Calculated properties

According to SOGGA11, Y3PtZn2 in P-3m1 has a unit-cell volume of 137.7 Å³, a number of formula units Z of 1 and a volume per atom of 22.96 Å³. At the r2SCAN level, Ba₂Cd₃Bi₄ in No. 64 shows a unit-cell volume (36 atoms) of 1161 Å³. At the r2SCAN level, Ba₂O(OH)₂ in No. 12 shows a unit-cell volume (14 atoms) of 214.6 Å³. At the GFN1-xTB (tight binding) level, In₂PAs in No. 31 shows a unit-cell volume of 218.0 Å³, a number of atoms in the cell of 8 and a volume per atom of 27.24 Å³. According to LDA, AuAgIn₂ in No. 6 has a unit-cell volume of 79.16 Å³ and a number of formula units Z of 1. At the HSEsol level, rock-salt calcium monotelluride in No. 225 shows a unit-cell volume of 252.3 Å³, a number of formula units Z of 4 and a volume per atom of 31.54 Å³. At the r2SCAN level, Sc2Pd3Si in P63/mmc shows a unit-cell volume of 197.2 Å³, a number of atoms in the cell of 12 and a volume per atom of 16.43 Å³. According to PET-OMAD-S (machine-learned potential), In₂Ga₂AlP₅ in No. 160 has a unit-cell volume (hexagonal axes) of 667.7 Å³ and a number of formula units Z of 3.